Compound & Space group & Functional & Result \\
\hline
Sc$_{2}$HfZrTi$_{4}$Sb$_{4}$ & Amm2 & r2SCAN & conventional cell volume 494.1 Å³; number of atoms in the cell 24; volume per atom 20.59 Å³ \\
CaPrCdSbO$_{6}$ & Pc & r2SCAN & conventional cell volume 267.6 Å³; number of formula units Z 2; volume per atom 13.38 Å³ \\
AuCu$_{4}$ & I4/mmm & r2SCAN & volume of the conventional unit cell 127.1 Å³; number of formula units Z 2; volume per atom 12.71 Å³ \\
Be$_{2}$As$_{2}$O$_{7}$ & C2/c & r2SCAN & volume of the conventional unit cell (44 atoms) 480.0 Å³; volume per atom 10.91 Å³ \\
LaSi$_{2}$TaO$_{8}$ & I-4m2 & MACE-MPA-0+D3(BJ) (machine-learned potential) & unit-cell volume (Z = 2) 285.7 Å³ \\
BiVO$_{2}$(SeO$_{3}$)$_{2}$ & P2$_{1}$/c & PBE+D3 & volume of the unit cell 1337 Å³; number of formula units Z 8 \\
alpha-cristobalite GaPO$_{4}$ & - & vdW-DF & conventional cell volume (24 atoms) 334.0 Å³ \\
Hf$_{3}$Zr$_{3}$Mo$_{4}$N$_{6}$S$_{8}$Br$_{4}$F$_{2}$ & R3 & r2SCAN & cell volume V (hexagonal axes, 90 atoms) 1732 Å³ \\
ZrCuSi$_{2}$ & P4/nmm & PET-MAD-S 1.6 (machine-learned potential) & conventional cell volume 123.9 Å³; number of formula units Z 2; volume per atom 15.49 Å³ \\
Sr2CaNi3O6 & Fmmm & PBE+U & unit-cell volume 1352 Å³; number of formula units Z 8 \\
Y3AlSi2 & Pnma & r2SCAN & cell volume (Z = 4) 553.2 Å³; volume per atom 23.05 Å³ \\
MgTa2O6 & P42/mnm & r2SCAN & unit cell volume (18 atoms) 205.1 Å³ \\
Co5Al6 & P-3m1 & r2SCAN & unit-cell volume 135.0 Å³; number of formula units Z 1 \\
Sc$_{2}$In$_{2}$AlN$_{5}$ & Imm2 & SevenNet-0 (machine-learned potential) & unit cell volume 232.4 Å³; number of formula units Z 2; volume per atom 11.62 Å³ \\
Pr$_{6}$O$_{6}$S$_{5}$ & Amm2 & HSE06 & unit cell volume 656.2 Å³; number of atoms in the cell 34 \\
KMg$_{4}$Bi$_{3}$ & R-3m & PBEsol & unit cell volume (hexagonal axes, Z = 3) 761.2 Å³ \\